Within r²SCAN with spin-orbit coupling, SrB6 (space group Pm-3m) is found to have an E_inv (r2SCAN, negative for inverted bands) of 0.02 eV.